Calculated properties

We ran GGA-PBEsol on FeCo (R-3m, #166) and found that its volume of the conventional unit cell (hexagonal axes, 6 atoms) is 65.65 Å³.
When KLiPdBr4 (Pmmm, #47) is calculated with PET-OMAD-S (machine-learned potential), the volume of the conventional unit cell is 200.5 Å³ and the number of formula units Z is 1.
We ran r²SCAN+D3(BJ) on Li3Cl2Br (I4/mmm, #139) and found that its volume of the conventional unit cell (Z = 2) is 211.4 Å³ and its volume per atom is 17.62 Å³.
When Nb4Se7S (P3m1) is calculated with r²SCAN+D3(BJ), the volume of the conventional unit cell is 259.6 Å³, the number of formula units Z is 1 and the volume per atom is 21.63 Å³.